We ran fully quasi-harmonic phonons in HSE06 (with r2SCAN's k-mesh correction) on rhombohedral AgAsO3 (space group R-3, no. 148) and found that its full-QHA orientation-averaged linear expansion coefficient αL at 300 K with the HSE06 hybrid functional is 11.2 10⁻⁶/K.